First-principles data

BaAu$_{2}$NbS$_{4}$ (space group No. 8)
functional: DFT (r2SCAN)
total magnetization: 0.03 μB per formula unit